Task: estimate the r2SCAN result for a Cr atom occupying a vanadium lattice site (Cr_V) (site 1 of 3) in monoclinic V3TiO8 in No. 6 (1/6 substitution).
Answer: net spin moment of the cell 7 μB and largest spin moment on one atom 2.274 μB

Q: What does r2SCAN give for monoclinic PtY6Se5 in No. 12?
A: The shear modulus is 44.5 GPa, the Young's modulus is 109 GPa, the Poisson ratio is 0.23, the density is 6.34 g/cm³, the hydrostatic bulk modulus is 66.5 GPa and the universal anisotropy index is 0.59.

Q: What does r²SCAN with spin–orbit coupling give for holes in YAgSi in P-62m (remark: The undoped crystal's own electrons and holes change the coefficient by 10 μV/K or more up to 10²⁰ per cm³ at 300 K, up to 10²¹ at 600 K and up to 10²¹ at 900 K, and the second set's often at heavier doping and lower temperature too. Those values, of which some even have their sign reversed, hang on the overlap, and on giving electrons and holes the same relaxation time. r2SCAN can close a real gap. HSE06 gives these bands no gap)?
A: The Seebeck coefficient at 300 K (doping 1e+18 per cm³) is -18 μV/K, the Seebeck coefficient at 300 K (doping 1e+19 per cm³) is -18 μV/K, the Seebeck coefficient at 300 K (doping 1e+20 per cm³) is -14 μV/K and the Seebeck coefficient at 300 K (doping 1e+21 per cm³) is 37 μV/K.

Q: What does r2SCAN give for rhombohedral Zn2Sr3 in No. 167?
A: The plasma frequency is 2.06 eV, the rms Fermi velocity is 3.36 ×10⁵ m/s, the resistivity times mean free path is 42.6 ×10⁻¹⁶ Ω m², the lowest plasma frequency is 1.79 eV, the highest plasma frequency is 2.52 eV and the resistivity times mean free path along best axis is 30.3 ×10⁻¹⁶ Ω m².